First-principles data

| Compound | Space group | Functional | ΔEf [eV per atom] |
|---|---|---|---|
| Ni2PdF6 | P42/mnm | r2SCAN+U | -2.00 |
| CaMn2SbO4 | C2/c | r2SCAN+U | -1.87 |
| FeIr4 | I4/m | DFT (r2SCAN) | -0.08 |
| tetragonal UNi4P2 | P42/mnm | DFT (r2SCAN) | -0.73 |